Calculated properties

formula, symmetry, theory, magnetic moment [μB/formula unit]
TaNi5, "F-43m, #216", r2SCAN, 0.00
W3TeSe2S3, Cm, r2SCAN+rVV10, 0.00